| Crystal | Symmetry | Theory | Remark | Magnetic moment [μB per formula unit] |
|---|---|---|---|---|
| FePtNi2 intermetallic | No. 164 | r2SCAN | another spin order may be lower | 4.69 |